DFT results

Q: What does r2SCAN give for MgZrZn [I4mm]?
A: The logarithmic derivative of the magnetic moment with respect to volume is 1.75 and the bulk modulus (K) is 72.8 GPa.

Q: What does r2SCAN give for Y2Ru3Zn [R-3m]?
A: The CIELAB lightness is 82, the redness (a*) is 0.00, the b* (CIELAB color) is 3 and the C*ab is 3.